Within RPBE, TiPt2Zn (112) (No. 139) is found to have a DFT-RPBE adsorption energy E_ads of H of -0.09 eV.